First-principles data

formula; symmetry; method; result
YTiMnGe2; I-4m2; r2SCAN meta-GGA; "states at the Fermi level per eV per atom of its element (Y 4d) 0.26; states at the Fermi level per eV per atom of its element (Ti 3d) 0.70; states at the Fermi level per eV per atom of its element (Mn 3d) 0.69; states at the Fermi level per eV per atom of its element (Ge 4s) 0.006; states at the Fermi level per eV per atom of its element (Ge 4p) 0.21"
Ca2MgPd; P4/mmm; r2SCAN meta-GGA; "states at the Fermi level per eV per atom of its element (Ca 3d) 0.69; states at the Fermi level per eV per atom of its element (Pd 4d) 0.095"
Mg2Ir2Zn3; C2/m; r2SCAN meta-GGA; "states at the Fermi level per eV per atom of its element (Ir 5d) 0.33; states at the Fermi level per eV per atom of its element (Zn 3d) 0.010"
LaScSe2; R-3m; r2SCAN meta-GGA; "states at the Fermi level per eV per atom of its element (La 5d) 0.80; states at the Fermi level per eV per atom of its element (La 4f) 0.22; states at the Fermi level per eV per atom of its element (Sc 3d) 0.94; states at the Fermi level per eV per atom of its element (Se 4p) 0.066"
TiRuRhPt; Pmmm; r2SCAN meta-GGA; "states at the Fermi level per eV per atom of its element (Ti 3d) 0.57; states at the Fermi level per eV per atom of its element (Ru 4d) 1.30; states at the Fermi level per eV per atom of its element (Rh 4d) 0.59; states at the Fermi level per eV per atom of its element (Pt 5d) 0.32"
Sc5Ir6Al; Immm; r2SCAN meta-GGA; "states at the Fermi level per eV per atom of its element (Sc 3d) 0.036; states at the Fermi level per eV per atom of its element (Ir 5d) 0.12; states at the Fermi level per eV per atom of its element (Al 3p) 0.13"
Ta2GeC; P6_3/mmc; r2SCAN meta-GGA; "states at the Fermi level per eV per atom of its element (Ta 5d) 0.38; states at the Fermi level per eV per atom of its element (Ge 4s) 0.023; states at the Fermi level per eV per atom of its element (Ge 4p) 0.24; states at the Fermi level per eV per atom of its element (C 2p) 0.083"
Ba5Pt2Au5; C2/m; r2SCAN meta-GGA; "states at the Fermi level per eV per atom of its element (Ba 5d) 0.61; states at the Fermi level per eV per atom of its element (Pt 5d) 0.21; states at the Fermi level per eV per atom of its element (Au 5d) 0.061"